DFT results

We ran r2SCAN meta-GGA on Sr₂ZnSi₂ (#12) and found that its μ0M is 0.028 T and its electron spin polarisation at εF is 69 %.
We ran r2SCAN meta-GGA on Ba₂LuO₄ (#139) and found that its μ0M is 0.095 T and its electron spin polarisation at εF is -96 %.
When VHCl₄ (#15) is calculated with r2SCAN+U+rVV10, the μ0M is 0.16 T.
When NbVFe (#74) is calculated with r2SCAN meta-GGA, the μ0M is 0.42 T and the electron spin polarisation at εF is 31 %.
We ran r2SCAN meta-GGA on V2MnPd6 (C2/m) and found that its μ0M is 0.002 T and its electron spin polarisation at εF is -63 %.
We ran r2SCAN meta-GGA on cattierite (CoS₂) and found that its μ0M is 0.28 T and its electron spin polarisation at εF is 100 %. Measurements on it find a saturation moment per atom of 0.28 μB (bulk, printed per Co atom).
When Li₂TlMnCl₈ (#2) is calculated with r2SCAN+U, the μ0M is 0.17 T.
We ran r2SCAN+U on Li₄Cr₃Ti₃Sn₂O₁₆ (#8) and found that its μ0M is 0.080 T.
We ran r2SCAN+U on RaEuFe₂O₅ (#139) and found that its μ0M is 0.043 T and its electron spin polarisation at εF is -4 %.
We ran r2SCAN+U on Bi₆PuO₁₂ (#2) and found that its μ0M is 0.076 T.
When MgFeSi₄O₁₀ (#130) is calculated with r2SCAN+U, the μ0M is 0.24 T.
We ran r2SCAN+U+rVV10 on C₁₀H₂₆Co₃N₄O₂₀P₄ (#2) and found that its μ0M is 0.060 T.
When Ce₃Co₁₁B₄ (#191) is calculated with r2SCAN meta-GGA, the μ0M is 0.40 T. In experiments on it, the saturation moment per atom is 0.271 μB (20 K, neutron diffraction).
When Fr₂CuAmBr₆ (#225) is calculated with r2SCAN+rVV10, the μ0M is 0.21 T and the electron spin polarisation at εF is 100 %.
When Sr₇Ru₆O₂₁ (#146) is calculated with r2SCAN meta-GGA, the μ0M is 0.11 T and the electron spin polarisation at εF is -100 %.
When BaInCr₂O₈ (#147) is calculated with r2SCAN+U, the μ0M is 0.063 T and the electron spin polarisation at εF is 100 %.
When LiScVF₆ (#102) is calculated with r2SCAN+U, the μ0M is 0.33 T.
When BiCd₂ZrO₆ (#146) is calculated with r2SCAN meta-GGA, the μ0M is 0.074 T and the electron spin polarisation at εF is 15 %.
We ran r2SCAN+rVV10 on Rb₃CaCe₃Se₈ (#166) and found that its μ0M is 0.023 T and its electron spin polarisation at εF is 100 %.
We ran r2SCAN meta-GGA on Sc₂Ni₆B (#225) and found that its μ0M is 0.092 T and its electron spin polarisation at εF is 48 %.
We ran r2SCAN+rVV10 on Eu₂IBr₃ (#186) and found that its μ0M is 0.73 T.
When Rb₂Cu₃RhF₁₂ (#166) is calculated with r2SCAN meta-GGA, the μ0M is 0.077 T and the electron spin polarisation at εF is -6 %.
We ran r2SCAN meta-GGA on Fe₂CoNiN (#123) and found that its μ0M is 1.71 T and its electron spin polarisation at εF is -55 %.
We ran r2SCAN+U on Ca₃Mn₂Si₄O₁₄ (#15) and found that its μ0M is 0.34 T.